| formula | space group | case | theory | remark | result |
|---|---|---|---|---|---|
| monoclinic BaAl₄Se₇ (barium aluminum selenide) | Pc, #7 | 300 K | r2SCAN+rVV10 | - | lattice thermal conductivity 0.50 W/(m K); isotopically pure lattice thermal conductivity 0.51 W/(m K); lattice thermal conductivity in 100 nm grains 0.47 W/(m K); lattice thermal diffusivity 0.35 mm²/s; isochoric heat capacity 1.44 MJ/(m³ K); heat capacity weighted anharmonic linewidth percent of frequency 5.2 |
| orthorhombic Fe-Pd-Mn compound Fe₃Pd₃Mn₂ | Pmmm, #47 | +1.6% equibiaxial strain in (001) | r²SCAN | not the ground state | density of states within about 0.2 eV of the Fermi level 0.587 states/eV per atom; spin polarisation near the Fermi level -57.34 %; largest spin moment on one atom 3.984 μB; mean in-plane stress, positive in tension 3.040 GPa |